Within r2SCAN+rVV10, C14H15Cl2NS [P-1] is found to have a bulk elastic modulus of 12 GPa.
Within G0W0 with the Bethe-Salpeter equation (from r2SCAN), Hg2Mo2O7 [P2/c] (remark: estimated for the indirect exciton, with the direct one at 3.46 eV) is found to have a calculated optical gap E_opt from G_0W_0 plus the Bethe-Salpeter equation of 3.36 eV.
tetragonal CdP2 was studied in DFT (r2SCAN), where its root-mean-square displacement of cadmium along the c axis at 298 K equals 0.106 Å, its rms displacement of Cd perpendicular to c at 298 K equals 0.112 Å, its root-mean-square displacement of phosphorus along the c axis at 298 K equals 0.095 Å and its rms displacement of P perpendicular to c at 298 K equals 0.092 Å.
Within DFT (r2SCAN), Hf4NiPt3 [Pm] is found to have an average volume per atom of 18 Å³ per atom.
Within DFT (r2SCAN), AgGa7Al3 [P3m1] is found to have a silver 4d density of states at the Fermi energy per eV per silver atom of 0.060, a gallium 4s density of states at the Fermi energy per eV per gallium atom of 0.096, a gallium 4p density of states at the Fermi energy per eV per gallium atom of 0.25 and an aluminum 3p density of states at the Fermi energy per eV per aluminum atom of 0.23.
Within HSE12s, Ti3Ni3Ge2Si [P-62m] is found to have an electronic DOS in a window of about ±0.2 eV centered on the Fermi energy of 0.365 states/eV per atom.
Within DFT (r2SCAN), SrAlON [Pca21] (at 600 K) is found to have a cubic anharmonic force as a percentage of the harmonic force at classical thermal displacements of 21, a 100 × τ_4ph⁻¹/τ_total⁻¹ for heat-carrying modes of 14 and a percentage contribution of tunneling to thermal conductivity of 27.
Be2CdHgS4 [I-4] was studied in MACE-MPA-0+D3(BJ) (machine-learned potential), where its bulk elastic modulus equals 79 GPa.
Experimentally, Ge (Fd-3m) has a density of 5.323 g/cm³ (at STP). Experimentally, Ge (diamond, Fd-3m) has a cohesive energy of 3.9 eV per atom. Ge [Pbcm] was studied in DFT (r2SCAN), where its ΔE_hull equals 67 meV/atom, its cohesion energy equals 3.81 eV per atom and its ρ equals 5.13 g/cm³.
A (11-20) slab of NiAs-type TiS (14.4 Å film) was studied in AM05 (remark: doubtful: it includes the strain energy of another functional's geometry), where its γ_surf equals 1.4 J/m2.
Within DFT (r2SCAN), Fe3NiSb4 [P2/m] is found to have an elastic stiffness constant C11 of 152 GPa, an elastic stiffness constant C12 of 47.8 GPa, an elastic stiffness constant C13 of 44.3 GPa, an elastic stiffness constant C22 of 142 GPa, an elastic stiffness constant C23 of 65.8 GPa and an elastic stiffness constant C33 of 133 GPa.
Within DFT (r2SCAN), Ru2Si [I4/mmm] is found to have a DOS(E_F) of 0.84 per eV per atom.